Simulation summary

1. β-yttrium trialuminide, (10-11) facet, terminated by half a plane of YAl over Y: r2SCAN workfunction 3.4 eV
2. monoclinic SnGa$_4$O$_8$ (space group C2/m), mobile electrons: HSE06 + spin-orbit coupling maximum PF/τ at room temperature 2.2 ×10¹⁰ W/(m K² s), maximum PF/τ at 600 K 6.2 ×10¹⁰ W/(m K² s), maximum PF/τ at 900 K 11 ×10¹⁰ W/(m K² s)
3. cubic AlCoFeGe (space group F-43m): r2SCAN interband part of Im ε(ω) at a photon energy of 3 eV 9.0, interband part of Im ε(ω) at a photon energy of 5 eV 8.2
4. tetragonal Au$_2$RaO$_4$ (space group I4$_1$/a): r2SCAN + spin-orbit coupling spin-orbit-induced spin splitting in the valence band 0.00 meV, k-linear spin-splitting coefficient of the valence band 0.00 eV Å, spin splitting of the conduction band 0.00 meV, spin-splitting parameter α of the conduction band 0.00 eV Å
5. BI3 (space group P63/m), at 4 GPa: rev-vdW-DF2 electron effective mass m* 0.80 m_0
6. Ni2PdAl3 (space group P4/mmm): r2SCAN Ni 3d projected DOS at the Fermi level (states/eV per Ni atom) 0.44, Pd 4d projected DOS at the Fermi level (states/eV per Pd atom) 0.21, Al 3p projected DOS at the Fermi level (states/eV per Al atom) 0.25
7. cubic TiRb$_2$At$_6$ (space group Fm-3m): r2SCAN+rVV10 d$_{NN}$(Ti–At) 2.85 Å, d$_{NN}$(Rb–At) 4.10 Å
8. monoclinic PuBi$_2$K$_3$S$_6$ (space group C2/m): r2SCAN+rVV10 electron occupation of the 5f subshell per plutonium atom 5.3, centre of gravity of the occupied Pu 5f states with respect to the top of the valence band -0.55 eV, electron occupation of the 3p subshell per sulfur atom 4.8, centre of gravity of the occupied S 3p states with respect to the top of the valence band -2.75 eV
9. tetragonal Ba$_2$FrF$_5$ (space group I4/mmm): r2SCAN lowest optical phonon frequency at Γ (imaginary shown as negative) -61.62 1/cm, direction-averaged optical dielectric constant 2.347, directionally averaged long-wavelength refractive index 1.532, signed birefringence (n$_ε$ − n$_ω$) -0.020
10. trigonal MnBiTlBr$_6$ (space group P-31c): r2SCAN+U+rVV10 ΔE$_{hull}$ 32 meV per atom, volumetric mass density 5.07 g cm⁻³, ΔH$_f$ (incl. SOC) -0.917 eV/atom
11. triclinic NiCuP$_2$O$_7$ (space group P-1): r2SCAN+U ΔE$_{hull}$ 0.0 meV per atom, volumetric mass density 4.20 g cm⁻³
12. PbZnCd2Se2Te2 (space group Cm): PET-OMAD-S (machine-learned potential) volume 30 A^3/atom
13. hexagonal ZnAuTi$_4$C$_2$ (space group P-6m2): r2SCAN N(E$_F$) with SOC 0.69 per eV per atom
14. tetragonal MgB$_2$GeN$_4$ (space group I-42m), uniaxial ε_[100] = +2.4%, ε$_⊥$ = 0: evGW0@r2SCAN computed electronic band gap 4.6 eV
15. Ce2NpHfN6 (space group P21/c): HSE06 computed smallest direct gap 2.07 eV
16. I-42d CuInTe2(001) on F-43m CuI(100), fit 2: r2SCAN+rVV10 d$_{min}$ across the interface 2.50 Å
17. tetragonal TiPb$_9$O$_{11}$ (space group P4): r2SCAN+rVV10 volume 18 A^3/atom
18. tetragonal Pt$_2$MnSc (space group I4/mmm): PBEsol computed electronic band gap 0.0 eV
19. W2VSi2C5 (space group P3m1): PBEsol density of states N(E) averaged over approximately E$_F$ ± 0.2 eV 0.365 states/eV per atom
20. monoclinic gadolinium borate (space group C2/c), 600 K: r2SCAN phonon frequency below which 50% of the heat is carried for a grain size of 100 nm 71 1/cm, phonon frequency below which 90% of the heat is carried for a grain size of 100 nm 334 1/cm
21. tetragonal Au$_8$Nb (space group I4/mmm): r2SCAN Nb 4d projected DOS at the Fermi level (states/eV per Nb atom) 1.46, Au 5d projected DOS at the Fermi level (states/eV per Au atom) 0.094
22. orthorhombic Rb$_2$SICl$_3$Br$_2$ (space group Fmm2): MACE-MPA-0+D3(BJ) (machine-learned potential) volume 31 A^3/atom
23. BaCoOS (space group Cmcm), S 2p core level, reference: 2H-TaS2, in space group 194: r2SCAN E$_B$ measured from E$_{VBM}$ 161.12 eV, core-level shift 0.31 eV, core-level shift excluding final-state screening -0.31 eV, final-state screening contribution to the chemical shift 0.61 eV
24. MgMnAsO6 (space group P-31c): r2SCAN+U d$_{NN}$(As–O) 1.82 Å, d$_{NN}$(Mn–O) 1.88 Å, d$_{NN}$(Mg–O) 2.11 Å